DFT results

Within DFT (LDA), Mn3Pd [P6_3/mmc] is found to have a magnetization allowing for noncollinear spins of 0.00 T and an energy of the FM state above the lowest magnetic order (collinear or noncollinear) of 382 meV per magnetic atom.
Fe9(OH)27·5H2O [P1] was studied in r²SCAN+U+rVV10, where its magnetization allowing for noncollinear spins equals 0.00 T and its net magnetic moment per magnetic atom with unconstrained spin directions equals 0.00 μB.